DFT results

monoclinic Li3CuNi2O6 [No. 12] by r2SCAN+U shifted to the HSE06 gap => index of refraction at 589 nm along a principal axis tilted 27° from a 2.57, refractive index at 589 nm at 40° to the c axis 2.93, index of refraction for b-polarized light (589 nm) 2.98
monoclinic Tl5At2F3 [No. 12] by r2SCAN+rVV10 shifted to the HSE06 gap => refractive index at 589 nm at 37° to the c axis 2.65, index of refraction for b-polarized light (589 nm) 2.76, index of refraction at 589 nm along a principal axis tilted 42° from a 2.83
AgPaSiO5 [C2/c] by r2SCAN shifted to the HSE06 gap => index of refraction at 589 nm along a principal axis tilted 17° from a 1.85, index of refraction for b-polarized light (589 nm) 1.89, refractive index at 589 nm at 45° to the c axis 1.91
hexagonal LuZn3N3 [No. 194] by r2SCAN shifted to the HSE06 gap => n⊥c (λ = 589 nm) 2.72, RI at 589 nm (along c) 2.73
K2TaI2Br4 [P-1] by r2SCAN+rVV10 shifted to the HSE06 gap => index of refraction at 589 nm along a principal axis tilted 43° from a 1.98, index of refraction at 589 nm along a principal axis tilted 56° from b 2.04, refractive index at 589 nm at 6° to the c axis 2.14
tetragonal Li2B4O7 [No. 110] by r2SCAN shifted to the HSE06 gap => n⊥c (λ = 589 nm) 1.60, RI at 589 nm (along c) 1.55 [experiment: refractive index = 1.5892 (single crystal, at 1529.58 nm, in the basal plane, 298 K), refractive index = 1.5422 (at 1100 nm, along c, 293 K)]
RaAtF [P4/nmm] by r2SCAN+rVV10 shifted to the HSE06 gap => n⊥c (λ = 589 nm) 2.07, RI at 589 nm (along c) 2.06
KSmHP3O10 [P-1] by r2SCAN shifted to the HSE06 gap => index of refraction at 589 nm along a principal axis tilted 56° from b 1.60, index of refraction at 589 nm along a principal axis tilted 23° from a 1.61, index of refraction at 589 nm along a principal axis tilted 36° from b 1.62
trigonal Ag2GeTeO6 [No. 163] by r2SCAN shifted to the HSE06 gap => n⊥c (λ = 589 nm) 2.09, RI at 589 nm (along c) 2.16
monoclinic Zn2(BO3)(OH) [No. 4] by r2SCAN shifted to the HSE06 gap => index of refraction at 589 nm along a principal axis tilted 41° from a 1.57, index of refraction for b-polarized light (589 nm) 1.64, refractive index at 589 nm at 49° to the c axis 1.65
orthorhombic Na3BaSr2Sb2As [No. 38] by r2SCAN+rVV10 shifted to the HSE06 gap => refractive index along the a axis at 589 nm 3.54, index of refraction for b-polarized light (589 nm) 3.75, RI at 589 nm (along c) 3.69
monoclinic C9H17NO6 [No. 4] by r2SCAN+rVV10 shifted to the HSE06 gap => index of refraction at 589 nm along a principal axis tilted 37° from a 1.57, refractive index at 589 nm at 47° to the c axis 1.62, index of refraction for b-polarized light (589 nm) 1.62
orthorhombic TlO(OH) [No. 31] by r2SCAN shifted to the HSE06 gap => refractive index along the a axis at 589 nm 2.44, index of refraction for b-polarized light (589 nm) 2.47, RI at 589 nm (along c) 2.37
C4H8Br2CdN8 [P21/c] by r2SCAN+rVV10 shifted to the HSE06 gap => index of refraction at 589 nm along a principal axis tilted 31° from a 1.64, index of refraction for b-polarized light (589 nm) 1.81, refractive index at 589 nm at 20° to the c axis 2.04
tetragonal Cs2PaIBr5 [No. 107] by r2SCAN+rVV10 shifted to the HSE06 gap => n⊥c (λ = 589 nm) 1.80, RI at 589 nm (along c) 1.82
orthorhombic La3InTe6 [No. 36] by r2SCAN+rVV10 shifted to the HSE06 gap => refractive index along the a axis at 589 nm 3.60, index of refraction for b-polarized light (589 nm) 3.36, RI at 589 nm (along c) 3.60